Computed values

Cs<sub>2</sub>Cu<sub>2</sub>PuO<sub>6</sub> (R-3m); r²SCAN; density of states at the Fermi level with spin-orbit coupling: 0.24 per eV per atom
BaCa<sub>4</sub>Ag<sub>5</sub> (P4/mmm); r²SCAN; worst-axis ρ<sub>0λ</sub>: 18.5 ×10⁻¹⁶ Ω m²